DFT results

## Ba2IrO4 in P21/c
r²SCAN results
electron DOS effective mass: 15 mₑ
300 K effective density of conduction-band states N_C: 1.4e+21 cm^-3
splitting between the lowest CB and the next like-spin CB: 0.00 eV
density-of-states mass m_d* for holes: 18 mₑ
N_V (300 K): 1.9e+21 cm^-3
ΔE to next VB (same spin): 0.00 eV

## KCr(SO4)2 in P-3
r2SCAN+U results
electron DOS effective mass: 29 mₑ
300 K effective density of conduction-band states N_C: 4e+21 cm^-3
splitting between the lowest CB and the next like-spin CB: 0.00 eV
energy of the opposite-spin conduction band minimum above the CBM: 0.78 eV
m_h: 12 mₑ
density-of-states mass m_d* for holes: 12 mₑ